First-principles data

rhombohedral InP2S6 in R3, for T = 600 K | r2SCAN+rVV10 (remark: metallic, and in good metals electrons carry most of the heat; the lattice part leaves out scattering by electrons, so may be too high) | phonon thermal conductivity 1.2 W/mK | isotopically pure lattice thermal conductivity 1.2 W/mK | lattice thermal conductivity at a grain size of 100 nm 0.99 W/mK | lattice thermal diffusivity (D_lat) 0.71 mm²/s | volumetric heat capacity at constant volume 1.75 MJ/(m³ K) | anharmonic phonon line width in % of frequency (heat-capacity-weighted average) 5.6
monoclinic Ti2Co2BiSb in Pm | DFT-r2SCAN | electron effective mass m* 2.00 m_0
thallium oxychloride (TlOCl), 2D sheet | HSEsol | ionization energy 8.4 eV
rhombohedral Ba2SnI6 in R-3m | DFT (LDA) (remark: doubtful: it includes the strain energy of another functional's geometry) | E_f -1.8 eV atom⁻¹
trigonal PbCdSSe in P3m1 | TM | directionally averaged hole effective mass (harmonic mean) 0.803 m_0
tetragonal IrPd2Zn3 in P4/mmm | DFT-r2SCAN | N(EF) 0.22 per eV per atom
orthorhombic Sc3Al2B2 in Cmmm | DFT-r2SCAN | mean atomic volume 15 Å³/atom
Sc3Co2Ge3 in Cmcm | DFT-r2SCAN | mean local plus induced spin moment per Co atom 0.86 μ_B
hexagonal Nb4AuGeC2 in P-6m2 | DFT-r2SCAN (remark: metallic, and in good metals electrons carry most of the heat) | Pugh's ratio B/G 2.75 | longitudinal wave speed cL 5.60 km/s | vt 2.77 km/s | average elastic wave velocity vm 3.11 km/s | Debye temp. 378 K | lower limit of lattice thermal conductivity 1.0 W/mK
AuInO2 in R-3m | DFT-r2SCAN | electron effective mass mn* (density of states) 0.41 m_0 | Nc at 300 K 6.5e+18 cm⁻³ | spacing of the two lowest CBs 3.66 eV | effective mass of holes 0.66 m_0 | mh* (DOS) 3.4 m_0 | effective DOS Nv (T = 300 K) 1.6e+20 cm⁻³
TiAl3-type Pd3In, (110) biaxial strain, ε = +1% | DFT-r2SCAN | lowest zone-center optical phonon frequency (negative if imaginary) 127.5 1/cm
orthorhombic ordered SrIn0.25Ga0.75 in Pmm2 | DFT-r2SCAN | shear modulus G 17.7 GPa | Young's modulus 44.5 GPa | lateral contraction ratio ν 0.26 | mass per unit volume 4.29 g/cc | bulk modulus 30.5 GPa | universal anisotropic index 0.51